First-principles data

Q: What does HSE give for tetragonal Cd3Mn2Te5 (cadmium manganese telluride) (I-4m2)?
A: The calculated least direct gap is 2.27 eV.

Task: estimate the HSE result for orthorhombic intermetallic Ra2HgBi2 (Ibam).
Answer: calculated least direct gap 0.36 eV

Task: estimate the r²SCAN result for triclinic Ca3Mn2Fe3O12 (calcium manganese iron oxide) (P1).
Answer: calculated least direct gap 0.97 eV

Task: estimate the HSE result for cubic intermetallic LiTiPdGa (F-43m).
Answer: calculated least direct gap 1.70 eV